{"formula": "Mg2SiO4", "sg": "P-3m1", "case": "electrons", "xc": "HSE06 + SOC", "Seebeck coefficient S at T = 900 K and doping concentration 1e+18 cm⁻³ [uV/K]": -524, "Seebeck coefficient S at T = 900 K and doping concentration 1e+19 cm⁻³ [uV/K]": -328, "Seebeck coefficient S at T = 900 K and doping concentration 1e+20 cm⁻³ [uV/K]": -148}
{"formula": "monoclinic Sr2Cu2ZrS5", "sg": "C2/m", "case": "holes", "xc": "r2SCAN + SOC", "remark": "The undoped crystal's own electrons and holes change the coefficient by 10 μV/K or more up to 10¹⁸ per cm³ at 300 K, up to 10¹⁹ at 600 K and up to 10²⁰ at 900 K, and the second set's often at heavier doping and lower temperature too. Those values, of which some even have their sign reversed, hang on the gap, and on giving electrons and holes the same relaxation time. r2SCAN usually makes a gap too narrow. HSE06 gives these bands a gap of 0.91 eV", "Seebeck coefficient S at T = 900 K and doping concentration 1e+18 cm⁻³ [uV/K]": -55, "Seebeck coefficient S at T = 900 K and doping concentration 1e+19 cm⁻³ [uV/K]": -5, "Seebeck coefficient S at T = 900 K and doping concentration 1e+20 cm⁻³ [uV/K]": 240, "Seebeck coefficient S at T = 900 K and doping concentration 1e+21 cm⁻³ [uV/K]": 150}
{"formula": "trigonal LaPdSbO6", "sg": "P-31c", "case": "holes", "xc": "r2SCAN + SOC", "remark": "The holes are so heavy that they may hop rather than move in bands, which the calculation assumes", "Seebeck coefficient S at T = 900 K and doping concentration 1e+18 cm⁻³ [uV/K]": 866, "Seebeck coefficient S at T = 900 K and doping concentration 1e+19 cm⁻³ [uV/K]": 667, "Seebeck coefficient S at T = 900 K and doping concentration 1e+20 cm⁻³ [uV/K]": 469, "Seebeck coefficient S at T = 900 K and doping concentration 1e+21 cm⁻³ [uV/K]": 270}
{"formula": "tetragonal Cs2HgO2", "sg": "I4/mmm", "case": "electron carriers", "xc": "r2SCAN + SOC", "Seebeck coefficient S at T = 900 K and doping concentration 1e+18 cm⁻³ [uV/K]": -788, "Seebeck coefficient S at T = 900 K and doping concentration 1e+19 cm⁻³ [uV/K]": -589, "Seebeck coefficient S at T = 900 K and doping concentration 1e+20 cm⁻³ [uV/K]": -392, "Seebeck coefficient S at T = 900 K and doping concentration 1e+21 cm⁻³ [uV/K]": -200}